DFT results

orthorhombic Ag1 In2 Mg4 (Cmmm) / DFT (r2SCAN) / width of hyperbolic range: 0.00 eV / mean interband ε2 from 800 to 2500 nm: 48
YMg3Zn8 (P3m1) / DFT (r2SCAN) / width of hyperbolic range: 0.00 eV / mean interband ε2 from 800 to 2500 nm: 65
tetragonal Ir1 Zn1 Zr4 (I422) / DFT (r2SCAN) / width of hyperbolic range: 0.00 eV / mean interband ε2 from 800 to 2500 nm: 64
monoclinic Ag2 Pd3 Se2 (C2/m) / DFT (r2SCAN) / width of hyperbolic range: 0.00 eV / mean interband ε2 from 800 to 2500 nm: 32
La3CuN (Pnma) / DFT (r2SCAN) / width of hyperbolic range: 0.00 eV / mean interband ε2 from 800 to 2500 nm: 34
Te3Se (C2/m) / r²SCAN+rVV10 / width of hyperbolic range: 0.20 eV / mean interband ε2 from 800 to 2500 nm: 33
tetragonal Al1 Ni5 Sc4 (P4/mmm) / DFT (r2SCAN) / width of hyperbolic range: 0.00 eV / mean interband ε2 from 800 to 2500 nm: 18
tetragonal Rh1 Si1 Sr1 (P4/nmm) / r²SCAN+rVV10 / width of hyperbolic range: 0.00 eV / mean interband ε2 from 800 to 2500 nm: 19
rhombohedral Al1 Ga4 Mg2 Sr1 (R3̄m) / DFT (r2SCAN) / width of hyperbolic range: 0.00 eV / mean interband ε2 from 800 to 2500 nm: 66
orthorhombic Hf1 Pt1 Zr2 (Imm2) / DFT (r2SCAN) / width of hyperbolic range: 0.00 eV / mean interband ε2 from 800 to 2500 nm: 56
monoclinic Ag3 Sb1 Sn1 (P2₁/m) / DFT (r2SCAN) / width of hyperbolic range: 0.00 eV / mean interband ε2 from 800 to 2500 nm: 52
orthorhombic Ag1 Au5 Y6 (Cmmm) / DFT (r2SCAN) / width of hyperbolic range: 0.00 eV / mean interband ε2 from 800 to 2500 nm: 29
orthorhombic Au3 Ca2 Si1 (Pmm2) / DFT (r2SCAN) / width of hyperbolic range: 0.00 eV / mean interband ε2 from 800 to 2500 nm: 20
orthorhombic Ni4 Ru1 V1 (Cmcm) / DFT (r2SCAN) / width of hyperbolic range: 0.00 eV / mean interband ε2 from 800 to 2500 nm: 74
tetragonal Pd1 Pt1 Rh2 (P4mm) / DFT (r2SCAN) / width of hyperbolic range: 0.00 eV / mean interband ε2 from 800 to 2500 nm: 92
tetragonal Ir1 Sn8 Sr2 (P4/mmm) / DFT (r2SCAN) / width of hyperbolic range: 0.00 eV / mean interband ε2 from 800 to 2500 nm: 71
monoclinic Ba3 Rh4 Zn2 (C2/m) / DFT (r2SCAN) / width of hyperbolic range: 0.00 eV / mean interband ε2 from 800 to 2500 nm: 28
orthorhombic Au3 Pd1 Y4 (Pmm2) / DFT (r2SCAN) / width of hyperbolic range: 0.00 eV / mean interband ε2 from 800 to 2500 nm: 41
monoclinic Al1 Ba2 Mg6 (C2/m) / DFT (r2SCAN) / width of hyperbolic range: 0.00 eV / mean interband ε2 from 800 to 2500 nm: 43
Sr4Ir2Zn3 (C2/m) / DFT (r2SCAN) / width of hyperbolic range: 0.00 eV / mean interband ε2 from 800 to 2500 nm: 32
monoclinic In3 La2 Pd2 (C2/m) / DFT (r2SCAN) / width of hyperbolic range: 0.00 eV / mean interband ε2 from 800 to 2500 nm: 43
monoclinic Au1 Sn1 (P2₁/m) / DFT (r2SCAN) / width of hyperbolic range: 0.00 eV / mean interband ε2 from 800 to 2500 nm: 46
CaRhAuGa2 (P4/nmm) / DFT (r2SCAN) / width of hyperbolic range: 0.00 eV / mean interband ε2 from 800 to 2500 nm: 41
Sr2PdAgIn4 (Amm2) / DFT (r2SCAN) / width of hyperbolic range: 0.00 eV / mean interband ε2 from 800 to 2500 nm: 33